compound & symmetry & theory & remark & result \\
\hline
SrZrSbAsO8 & Cm & PBEsol & - & cell volume V (24 atoms) 372.2 Å³; volume per atom 15.51 Å³ \\
orthorhombic Sn5SrZn & Cmc21, no. 36 & r2SCAN & - & cell volume V (Z = 4) 852.0 Å³ \\
cubic AuTaZn2 & Fm-3m, no. 225 & r2SCAN & - & cell volume V 248.0 Å³; number of formula units Z 4 \\
monoclinic ordered Mg0.25Cd0.25Zn0.5S & Pc, no. 7 & r2SCANh & - & cell volume V 346.7 Å³; number of atoms in the cell 16 \\
monoclinic Cu5O4Tl3 & Cm, no. 8 & PBEsol & - & cell volume V 403.0 Å³; number of formula units Z 2 \\
La2NiPt4Sn3 & P-4m2 & r2SCAN & - & cell volume V (10 atoms) 215.9 Å³ \\
orthorhombic HfO6Sn2 & Pmn21, no. 31 & r2SCAN+rVV10 & - & cell volume V (Z = 4) 437.8 Å³ \\
Sc2H2FBr3 & P3m1 & r2SCAN+D3(BJ) & - & cell volume V (Z = 1) 134.5 Å³ \\
orthorhombic CoCuPd & Imm2, no. 44 & r2SCAN & - & cell volume V 76.55 Å³; number of atoms in the cell 6 \\
orthorhombic nickel monosilicide & Pnma, no. 62 & PBEsol & - & cell volume V 94.46 Å³; number of formula units Z 4 \\
Cr3Fe3Ir2N2 & Fmmm & r2SCAN & doubtful: the run may have ended in a false, metastable or unconverged electronic or spin state & cell volume V (40 atoms) 472.3 Å³ \\
monoclinic KO3Ru & P21/m, no. 11 & MACE-MPA-0 (machine-learned potential) & - & cell volume V (Z = 2) 148.4 Å³ \\
Hg3Mg3SeTe5 & P3m1 & PBEsol & - & cell volume V 394.0 Å³; number of formula units Z 1; volume per atom 32.83 Å³ \\
InGaSb & P63/mmc & HSE06 & - & cell volume V 145.8 Å³; number of atoms in the cell 6; volume per atom 24.30 Å³ \\
rhombohedral BrLi3S3Te & R3m, no. 160 & r2SCAN & - & cell volume V (hexagonal axes, Z = 3) 571.9 Å³; volume per atom 23.83 Å³ \\
cubic double perovskite strontium zinc tungstate & - & PBEsol & - & cell volume V (40 atoms) 495.1 Å³ \\
CoFe5O8 & F-43m & r2SCAN+U & - & cell volume V (Z = 4) 608.2 Å³; volume per atom 10.86 Å³ \\
cubic AlRh2Zn & Fm-3m, no. 225 & OFR2 & - & cell volume V (16 atoms) 210.0 Å³ \\
Sc4FeCo3 & Fmmm & PBEsol & doubtful: it relaxed to a cell whose proportions differ from the given one's by over 8% & cell volume V (32 atoms) 462.5 Å³ \\
KNO3 & R3m & rev-vdW-DF2 & - & cell volume V (hexagonal axes, Z = 3) 225.9 Å³ \\
Sb & Cmce & r2SCAN+D4 & - & cell volume V (8 atoms) 258.9 Å³; volume per atom 32.36 Å³ \\
orthorhombic B7NiTa3 & Cmcm, no. 63 & r2SCAN & - & cell volume V 397.3 Å³; number of formula units Z 4 \\
Ga2Al4P3Sb3 & P-4m2 & AM05 & - & cell volume V (Z = 1) 293.9 Å³; volume per atom 24.49 Å³ \\
triclinic barium metaniobate (BaNb2O6) & P-1, no. 2 & r2SCAN & - & cell volume V 273.4 Å³; number of atoms in the cell 18 \\
CsCrSb2S7 & C2 & HSE06 & - & cell volume V (Z = 2) 695.0 Å³ \\
monoclinic ordered SnSi0.5Ge1.5N4 & Pm, no. 6 & PET-MAD-S 1.6 (machine-learned potential) & - & cell volume V 184.4 Å³; number of atoms in the cell 14; volume per atom 13.17 Å³ \\
tetragonal AgAuIn6Ti8 & I4/mmm, no. 139 & r2SCAN & - & cell volume V 588.9 Å³; number of atoms in the cell 32 \\
cubic bismuth orthosilicate (Bi4Si3O12) & I-43d, no. 220 & r2SCAN+rVV10 & - & cell volume V (76 atoms) 1075 Å³ \\
hexagonal Co3Nb4 & P6/mmm, no. 191 & r2SCAN & - & cell volume V (7 atoms) 100.9 Å³ \\
fluorite-type LaH2 & Fm-3m & r2SCAN & - & cell volume V 181.9 Å³; number of atoms in the cell 12 \\
trigonal CoNiP4W2 & P-3m1, no. 164 & HISS+SOC & - & cell volume V 103.1 Å³; number of formula units Z 1 \\
monoclinic AgGePt2 & C2/m, no. 12 & HSE06 & - & cell volume V (Z = 4) 254.2 Å³; volume per atom 15.89 Å³ \\